Computed values

At the MACE-MPA-0+D3(BJ) (machine-learned potential) level, Zr2N2ClBr (Pmm2, No. 25) shows a cell volume V of 123.8 Å³ and a number of formula units Z of 1.
At the DFT (r2SCAN) level, LuRhO3 perovskite shows a cell volume V (Z = 4) of 221.2 Å³.
According to MACE-MPA-0 (machine-learned potential), ZrFe4Pd (F-43m) has a cell volume V of 335.4 Å³ and a number of atoms in the cell of 24.
According to DFT (PBE), Ba2Cr2V3O9 (P4/mmm, No. 123) has a cell volume V (Z = 1) of 181.9 Å³.